When orthorhombic YPtZn (No. 62) is calculated with DFT-r2SCAN, the interband part of Im ε(ω) at a photon energy of 3 eV is 10 and the interband part of Im ε(ω) at a photon energy of 5 eV is 6.1.
We ran DFT-r2SCAN on Pd8Bi2Se (C2/m) and found that its interband part of Im ε(ω) at a photon energy of 0.5 eV is 70, its interband part of Im ε(ω) at a photon energy of 0.75 eV is 50, its interband part of Im ε(ω) at a photon energy of 1 eV is 37, its interband part of Im ε(ω) at a photon energy of 1.25 eV is 30, its interband part of Im ε(ω) at a photon energy of 1.5 eV is 26 and its interband part of Im ε(ω) at a photon energy of 2 eV is 21.
We ran DFT-r2SCAN on PuMn2 (R-3m) and found that its interband part of Im ε(ω) at a photon energy of 3 eV is 14 and its interband part of Im ε(ω) at a photon energy of 5 eV is 8.1.
We ran DFT-r2SCAN on tetragonal YMo2Fe2 (No. 139) and found that its interband part of Im ε(ω) at a photon energy of 0.5 eV is 53, its interband part of Im ε(ω) at a photon energy of 0.75 eV is 43, its interband part of Im ε(ω) at a photon energy of 1 eV is 30, its interband part of Im ε(ω) at a photon energy of 1.25 eV is 32, its interband part of Im ε(ω) at a photon energy of 1.5 eV is 27 and its interband part of Im ε(ω) at a photon energy of 2 eV is 28.
We ran DFT-r2SCAN on cubic Cr3IrN (No. 221) and found that its interband part of Im ε(ω) at a photon energy of 3 eV is 20 and its interband part of Im ε(ω) at a photon energy of 5 eV is 8.3.
We ran DFT-r2SCAN on orthorhombic SrCaSi3 (No. 63) and found that its interband part of Im ε(ω) at a photon energy of 3 eV is 13 and its interband part of Im ε(ω) at a photon energy of 5 eV is 7.7.
When tetragonal MoCrNi2 (No. 139) is calculated with DFT-r2SCAN, the interband part of Im ε(ω) at a photon energy of 3 eV is 26 and the interband part of Im ε(ω) at a photon energy of 5 eV is 9.3.
When MnFeCoSb (F-43m) is calculated with DFT-r2SCAN, the interband part of Im ε(ω) at a photon energy of 3 eV is 27 and the interband part of Im ε(ω) at a photon energy of 5 eV is 6.1.
When B8 aluminum arsenide is calculated with DFT-r2SCAN, the interband part of Im ε(ω) at a photon energy of 3 eV is 16 and the interband part of Im ε(ω) at a photon energy of 5 eV is 19.
When tetragonal BaLa2Ag (No. 99) is calculated with DFT-r2SCAN, the interband part of Im ε(ω) at a photon energy of 3 eV is 7.2 and the interband part of Im ε(ω) at a photon energy of 5 eV is 3.5.
We ran DFT-r2SCAN on monoclinic La8PdZn2 (No. 12) and found that its interband part of Im ε(ω) at a photon energy of 3 eV is 9.0 and its interband part of Im ε(ω) at a photon energy of 5 eV is 4.9.
When Ta2V3B6 (Cmmm) is calculated with DFT-r2SCAN, the interband part of Im ε(ω) at a photon energy of 0.5 eV is 65, the interband part of Im ε(ω) at a photon energy of 0.75 eV is 35, the interband part of Im ε(ω) at a photon energy of 1 eV is 35, the interband part of Im ε(ω) at a photon energy of 1.25 eV is 34, the interband part of Im ε(ω) at a photon energy of 1.5 eV is 28 and the interband part of Im ε(ω) at a photon energy of 2 eV is 20.
We ran DFT-r2SCAN on monoclinic ZrAgZn11 (No. 12) and found that its interband part of Im ε(ω) at a photon energy of 3 eV is 27 and its interband part of Im ε(ω) at a photon energy of 5 eV is 5.2.
We ran DFT-r2SCAN on ScNiRuZn (Pmmm) and found that its interband part of Im ε(ω) at a photon energy of 0.5 eV is 26, its interband part of Im ε(ω) at a photon energy of 0.75 eV is 33, its interband part of Im ε(ω) at a photon energy of 1 eV is 25, its interband part of Im ε(ω) at a photon energy of 1.25 eV is 22, its interband part of Im ε(ω) at a photon energy of 1.5 eV is 29 and its interband part of Im ε(ω) at a photon energy of 2 eV is 24.
We ran DFT-r2SCAN on ZrNiP2 (Pnma) and found that its interband part of Im ε(ω) at a photon energy of 3 eV is 15 and its interband part of Im ε(ω) at a photon energy of 5 eV is 12.
We ran DFT-r2SCAN on tetragonal Sr2CdZn4Sn3 (No. 115) and found that its interband part of Im ε(ω) at a photon energy of 3 eV is 20 and its interband part of Im ε(ω) at a photon energy of 5 eV is 4.8.